DFT results

Ca3SnNb2O9 (No. 164) by DFT-PBEsol => unit cell volume 214.4 Å³, number of formula units Z 1
Cs3Li2Te2 (No. 139) by r²SCAN+rVV10 => cell volume 590.0 Å³, number of formula units Z 2
CoPt2NiAl4 (No. 47) by DFT-PBEsol => cell volume (8 atoms) 103.5 Å³, volume per atom 12.94 Å³
Ti6CuTe2 (P-62m) by DFT-PBEsol => cell volume V (Z = 1) 154.1 Å³
CaAlNbO5 (No. 15) by DFT-r2SCAN => conventional cell volume (Z = 4) 402.6 Å³
gamma-TiAl (No. 123) by PBE+rVV10L => cell volume V 32.22 Å³, number of atoms in the cell 2
CsHoZnTe3 (No. 63) by r²SCAN+rVV10 => unit cell volume 845.3 Å³, number of formula units Z 4
Cu2ZnP8 (P21/c) by DFT-r2SCAN => volume of the conventional unit cell 375.1 Å³, number of atoms in the cell 22, volume per atom 17.05 Å³